Simulation summary

crystal, symmetry, method, r2SCAN band gap with spin-orbit coupling [eV]
Ca3P2F, C2/c, r²SCAN with spin–orbit coupling, 1.48